Simulation summary

Q: What does r²SCAN+rVV10 give for PbEu2I6 (R-3m)?
A: The conduction-band effective mass is 0.45 mₑ.

Q: What does DFT-r2SCAN give for CaAgCu<sub>2</sub>F<sub>8</sub> (I-4)?
A: The conduction-band effective mass is 4.00 mₑ.